Q: What does DFT-r2SCAN give for Nb₈Ta in I4/mmm?
A: The conventional cell volume is 324.1 Å³ and the number of atoms in the cell is 18.

Q: What does DFT-PBE give for MgHfO₃ (magnesium hafnate) in Pnma?
A: The conventional cell volume (20 atoms) is 231.6 Å³ and the volume per atom is 11.58 Å³.

Task: estimate the r2SCAN+D4 result for HoNiSb in F-43m.
Answer: conventional cell volume (12 atoms) 246.1 Å³ and volume per atom 20.51 Å³

Task: estimate the DFT-r2SCAN result for La₂Pd₃Au₄ in Cmcm.
Answer: conventional cell volume (36 atoms) 716.8 Å³